DFT results

Task: estimate the r²SCAN result for La<sub>2</sub>Pd<sub>6</sub>Si in Immm.
Answer: mean Bader charge (La) 1.62 e, mean Bader charge (Pd) -0.66 e and mean Bader charge (Si) 0.71 e